formula & space group & system & theory & share of the heat-carrying phonons' scattering that is by four-phonon collisions at 300 K by the Boltzmann equation in r2SCAN [%] & free path beyond which half of the heat is carried at 300 K by the Boltzmann equation in r2SCAN [nm] \\
\hline
TlGeTaO₅ & No. 33 & temperature: 300 & r²SCAN & 13.5 & 1.2 \\